Computed values

r2SCAN+rVV10 gives YHgBr3 [P-3] a unit cell volume of 683.6 Å³ and a number of atoms in the cell of 20.
mBEEF predicts that hexagonal MgBe3O4 [P6_3mc] has a conventional cell volume (16 atoms) of 127.7 Å³.